{"compound": "NiIr", "space_group": "I41/amd", "method": "r2SCAN meta-GGA", "calculated band gap with spin-orbit coupling [eV]": 0.00}